DFT results

crystal; symmetry; case; functional; remark; result; measured
Au₂Cu; I4/mcm; -; DFT (LDA); doubtful; density of states within about 0.2 eV of the Fermi level 0.330 states/eV per atom; -
Bi5Rh2O12; C2/m; -; DFT (r2SCAN); -; "plasma frequency 1.38 eV; rms Fermi velocity 2.00 ×10⁵ m/s; resistivity times mean free path 54.3 ×10⁻¹⁶ Ω m²; lowest plasma frequency 0.78 eV; highest plasma frequency 1.94 eV; resistivity times mean free path along best axis 26.2 ×10⁻¹⁶ Ω m²"; -
AsSe₂(112̄) surface; C2; -; r2SCAN+rVV10; -; surface energy 0.4 J/m²; -
tetragonal BaZrN₂(001)/InSe(0001) [P6̄m2] interface; -; -; r2SCAN+rVV10; -; "work of separation 0.433 J/m²; shortest distance across 3.39 Å"; -
CoPt₃O₆; Cmmm; -; DFT (r2SCAN); -; "shear modulus 81 GPa; Young's modulus 216 GPa"; -
LaCo₃; Pmmn; -; DFT (r2SCAN); -; energy of formation 0.0 eV per atom; -
Mn₃InC; Pm3̄m; -; DFT (r2SCAN); -; "shear modulus 69.0 GPa; Young's modulus 172 GPa; Poisson ratio 0.25; density 7.10 g/cm³; hydrostatic bulk modulus 114 GPa; universal anisotropy index 0.16"; -
Y2TiN2; I4/mmm; -; DFT (r2SCAN); -; "density 5.37 g/cm³; energy above competing phases 68 meV/atom; cohesive energy 6.04 eV/atom; states at Fermi level 0.45 per eV per atom"; -
Pd5InSe; P4/mmm; -; DFT (r2SCAN); -; highest phonon energy 28 meV; -
MoAl₅; P6₃22; -; r2SCAN + SOC; The undoped crystal's own electrons and holes change the coefficient by 10 μV/K or more up to 10²¹ per cm³ at 300 K, up to 10²¹ at 600 K and up to 10²¹ at 900 K, and the second set's often at heavier doping and lower temperature too. Those values, of which some even have their sign reversed, hang on the overlap, and on giving electrons and holes the same relaxation time. HSE06 gives these bands no gap; "undoped Seebeck coefficient (300 K) 0 μV/K; undoped Seebeck coefficient (600 K) -1 μV/K; undoped Seebeck coefficient (900 K) -2 μV/K"; -
Sr₂ZnO₃; Pnma; oxygen interstitial, at the defect's most favorable μ limit; r2SCAN with HSE06 band edges; further charges may be stable; "formation energy with Fermi level at valence band top (charge +1) 1.24 eV; formation energy with Fermi level at valence band top (charge 0) 1.90 eV; formation energy with Fermi level at valence band top (charge -1) 4.74 eV; formation energy with Fermi level at valence band top (charge -2) 7.42 eV"; -
face-centered cubic platinum; -; -; RPBE; -; bulk modulus 230 GPa; bulk modulus = 276 GPa (fcc)
Cs₂KCeCl₆; Fm3̄m; -; r2SCAN+U; -; magnetisation 0.031 T; -
cubic perovskite strontium molybdate(IV); -; -; DFT (r2SCAN); -; "lattice constant a 3.972 Å; density 6.138 g/cm³; mean distance to the nearest neighbour 2.150 Å"; a = 3.975 Å (cubic perovskite), density = 6.12 g/cm³ (perovskite, from unit-cell volume)
NaLiSe; Pnma; at 300 K; DFT (r2SCAN); -; "frequency below which heat is carried (50%) 68 cm-1; frequency below which heat is carried (90%) 115 cm-1"; -
RbK₂CdF₅; Immm; -; DFT (r2SCAN); -; distance to the next valence band 0.09 eV; -
CuAuGeSe₃; Fdd2; -; r2SCAN+rVV10; -; net moment 0.0 μB per atom; -
Fe(PO4)F; C2/c; -; r2SCAN+U; -; "mean phonon frequency (Fe) 249 cm-1; mean phonon frequency (P) 546 cm-1; mean phonon frequency (O) 461 cm-1; mean phonon frequency (F) 288 cm-1"; -
AlB2-type yttrium diboride; P6/mmm; -; hybrid DFT (HSE06); -; density of states within about 0.4 eV of the Fermi level 0.236 states/eV per atom; -
LaCu2GaSn; P4/nmm; -; DFT (r2SCAN); -; "field gradient Vzz (La) 4.55 ×10²¹ V/m²; field gradient's asymmetry (La) 0.00; quadrupole coupling size (La) 22.7 MHz; highest NQR line (La) 4.86 MHz; field gradient Vzz (Ga) -5.00 ×10²¹ V/m²; field gradient's asymmetry (Ga) 0.00"; -
tsumoite (bismuth monotelluride); -; -; HSE06 + SOC; -; "undoped carriers of each sign (300 K) 2.6e+19 per cm³; undoped carriers of each sign (600 K) 6.4e+19 per cm³; undoped carriers of each sign (900 K) 1.1e+20 per cm³"; -
Hf2PdCu2; P4/mbm; (100) surface, 3.4 Å film; hybrid DFT (HSE06); -; calculated band gap 0.0 eV; -
Ti₃Fe₂Co; P3̄m1; -; DFT (r2SCAN); -; "resistivity times mean free path along worst axis 15.6 ×10⁻¹⁶ Ω m²; spin polarisation of current 58 %"; -
NbPS; Immm; -; DFT (r2SCAN); -; "elastic constant (C11) 195 GPa; elastic constant (C12) 86.8 GPa; elastic constant (C13) 114 GPa; elastic constant (C22) 334 GPa; elastic constant (C23) 80.5 GPa; elastic constant (C33) 279 GPa"; -
AgCu₂SbTe₄; I4̄2m; -; DFT-PBEsol; -; lowest optical phonon at the zone centre (negative if imaginary) 38.91 cm⁻¹; -
Sr₄CaF₁₀; I4/m; -; DFT (r2SCAN); -; distance to the next valence band 0.00 eV; -
Ti₂Ta₂CoAl₇; Imm2; -1.5% equibiaxial strain in (001), other strain components zero; PET-OMat-S (machine-learned potential); -; "energy relative to the unstrained cell 6.568 meV/atom; mean in-plane stress, positive in tension -4.723 GPa"; -
Sc₂V₃Si₄(110) surface; P4₁2₁2; outermost layer Sc₄VSi₄, subsurface 2 Si; DFT (r2SCAN); -; work function 4.2 eV; -
ZrTa₂Al₄; I4/mmm; -; DFT (r2SCAN); -; highest phonon energy 54 meV; -
ScZrAu₂Ga₂; P6̄m2; -; DFT (r2SCAN); -; "unscreened plasma energy of free electrons 3.19 eV; least unscreened plasma energy over polarisations 2.87 eV; lowest plasmon 13.28 eV; sunlight absorbed by an opaque piece 49 %; daylight through a 10 nm film 25 %; width of hyperbolic range 0.00 eV"; -
Y₂AuIn; Fm3̄m; -; DFT (r2SCAN); -; states at Fermi level with spin-orbit coupling 0.51 per eV per atom; -
Fe₂Se₃S; Pm; -; DFT (r2SCAN); -; "strongest Raman line 208 cm-1; strongest Raman line percent of area 30; strongest Raman line efficiency 17000 ×10⁻⁹ per cm per sr; total Raman efficiency 57000 ×10⁻⁹ per cm per sr; mean electronic permittivity 17.78"; -